| compound | symmetry | system | method | result |
|---|---|---|---|---|
| Pt3Ag | P-6m2 | - | r2SCAN | ρ 18.32 g/cm^3; average nearest-neighbor distance 2.751 angstrom; length of lattice vector a 2.751 angstrom; unit cell dimension c 9.582 angstrom; Pt-site bond length averaged over the 12 nearest neighbours 2.810 angstrom |
| AgCuAl$_2$S$_4$ (silver copper aluminum sulfide) | I-42m, #121 | - | HSE06 | calculated min. direct gap 2.638 eV; directionally averaged hole effective mass (harmonic mean) 0.650 m0 |
| olivine-type MgAl$_2$S$_4$ | - | - | r2SCAN | κ$_L$ along the highest-κ direction at 300 K (r2SCAN, BTE) 7.30 W/(m·K) |
| Mg$_4$TiN$_4$ (magnesium titanium nitride) | P-1, #2 | - | r2SCAN | elastic constant C$_{44}$ 62.9 GPa; elastic constant C$_{55}$ 65.9 GPa; elastic constant C$_{66}$ 77.4 GPa; elastic constant C$_{14}$ -1.1 GPa; elastic constant C$_{15}$ -7.7 GPa; elastic constant C$_{16}$ -20.3 GPa |
| Ba3SeS2 | Immm | at 600 K | r2SCAN+rVV10 | phononic part of the thermal conductivity for heat flow along the crystallographic a axis 2.5 W/(m·K); lattice thermal conductivity κ$_l$ in the b direction 2.6 W/(m·K); κ$_{lat}$ (c axis) 2.5 W/(m·K) |
| VO(SeO$_3$)·H$_2$O | P-1, #2 | - | r2SCAN+U+rVV10 | dE_g/dP -22.3 meV/GPa; calculated bandgap volume deformation potential α$_V$ 0.95 eV; calculated dE_g^dir/d ln V 0.43 eV; relative change in magnetic moment per unit volumetric strain, (dM/M)/(dV/V) 0.11; incompressibility K 42.6 GPa |
| CrVO$_5$ (chromium vanadium oxide) | Pnma, #62 | - | r2SCAN+U | ⟨q$_{Bader}$⟩(Cr) 2.23 e; ⟨q$_{Bader}$⟩(V) 2.23 e; ⟨q$_{Bader}$⟩(O) -0.89 e |
| ScMo$_2$C$_2$H | P-3m1, #164 | spin-orbit: if heavy | r2SCAN | ω$_{log}$ (r2SCAN, with any SOC correction) 35.9 meV; defect-free London length λ$_L$ calculated with r2SCAN, including the spin-orbit correction if any 66 nm; ξ$_{clean}$ (r²SCAN, incl. spin-orbit coupling correction, if any) 26 nm; r2SCAN pairing gap variation over the Fermi surface, with spin-orbit correction if any 39 %; product λ⟨ω²⟩ of EPC constant and mean square phonon frequency in r2SCAN, with any SOC correction 2023 meV² |